First-principles data

r2SCAN+rVV10 predicts that RhZrSbSe<sub>5</sub> in P2<sub>1</sub>/m has a calculated direct gap E<sub>g</sub>^dir of 0.32 eV. DFT (r2SCAN) predicts that amorphous Co<sub>60</sub>Fe<sub>29</sub>Nb<sub>11</sub> (remark: a learned potential made the glass; some cells are partly ordered) has a harmonic phonon specific heat at 500 K of 0.391 J/(g K) and a harmonic phonon specific heat at 600 K of 0.395 J/(g K). r2SCAN+rVV10 predicts that LaIrBr in P-3m1 has an interband ε<sub>2</sub> at 0.5 eV of 0.00, an interband ε<sub>2</sub> at 0.75 eV of 1.5, an interband ε<sub>2</sub> at 1 eV of 11, an interband ε<sub>2</sub> at 1.25 eV of 19, an interband ε<sub>2</sub> at 1.5 eV of 12 and an interband ε<sub>2</sub> at 2 eV of 8.7. DFT (r2SCAN) predicts that GdBN<sub>2</sub> in R-3c has an average gadolinium spin moment with its induced spin polarisation included of 7 Bohr magnetons. r2SCAN+rVV10 predicts that MgCdHf<sub>2</sub>N<sub>4</sub> in R3m has a net spin moment of 0.0 Bohr magnetons per atom. DFT (r2SCAN) gives Li<sub>2</sub>CaOsO<sub>6</sub> in P2<sub>1</sub>/c a hole effective mass at 12° from the c axis of 3.5 m0, a b-axis hole effective mass of 5.5 m0 and a m<sub>h</sub> at 12° to the (100) plane normal of 11 m0. DFT-PBEsol gives InAl3P3As in Amm2 a lowest zone-centre optic mode frequency (negative when imaginary) of 53.01 cm⁻¹, an average lattice thermal conductivity at 300 K of 24.39 W/(m·K) and an isotropic average of the lattice thermal conductivity tensor at 300 K in the absence of isotopic disorder of 24.43 W/(m·K). PET-MAD-S 1.6 (machine-learned potential) predicts that In<sub>2</sub>AlGaSe<sub>4</sub> in C2 has a lowest zone-centre optic mode frequency (negative when imaginary) of 24.72 cm⁻¹.